[r2SCAN] Nb5Pd4P4 (space group I4/m): bulk elastic modulus = 202 GPa
[r2SCAN] Ta5Ni4As4 (space group I4/m): bare conduction-electron plasma energy Ep = 2.41 eV, lowest principal unscreened plasma frequency = 2.34 eV, lowest volume plasmon energy Ep = 21.94 eV, fraction of incident sunlight absorbed by an opaque specimen = 45 %, luminous transmittance of a 10 nm thick film = 22 %, hyperbolic bandwidth = 0.00 eV
[r²SCAN+rVV10 shifted to the HSE06 gap] (NH4)2Si(NH3)S3·2NH3 (space group P-1): long-wavelength index of refraction = 1.78, high-frequency dielectric constant = 3.15, n at 589 nm = 1.81, zero-frequency electronic birefringence Δn(0) = 0.098, birefringence at a wavelength of 589 nm = 0.109, Abbe no. = 31
[r²SCAN+U] Tl2Mn2(SO4)3 langbeinite(111) surface (remark: may be polar): specific surface energy = 0.56 J/m^2